Crystal  Space group  Case  Method  Calculated E_gap [eV]  experiment
Ta2Se3  P2_1/m, #11  under uniaxial strain of +1.5% in the [100] direction, other dimensions fixed  HSE06  0.00  -
MnPbSr2Br8  P2/m, #10  -  HSE06  4.27  -
GaBeKBr4  P2_1/m, #11  -  HSE06  4.64  -
Ga3ZnGe4  Imm2, #44  -  HSEsol  0.00  -
InGaPSb  R3m  -  HSE06  0.00  -
TiMoCo4Ag2  P-4m2  -  OFR2  0.00  -
Li7NpSe6  R3  -  HSE06  1.35  -
PbO (lead(II) oxide)  Imm2, #44  -0.8% biaxial strain parallel to (001)  TPSS  1.12  unstrained PbO (phase not stated): band gap 2.8 eV
boron sulfide-I  -  -  PBEsol  2.05  B2S3 (phase not stated): band gap 3.7 eV
Ga2LuYTe6  Cm, #8  -  HSE06+D3(BJ)  0.95  -
CoK2S2  Ibam, #72  -  HSE06  3.70  -
AlIn4Sb5  I-4m2, #119  applied [110]–[001] shear of +2.25%  r2SCAN  0.31  -
SnVO4  Cmmm, #65  -  AM05  0.00  -
CsNO2 (cesium nitrite)  P3_121, #152  -  HSE06  4.29  -
Ti2MgO4  P2_1, #4  -  HSE06  2.12  -
Rh4NbSc  F-43m, #216  -  vdW-DF-cx  0.00  -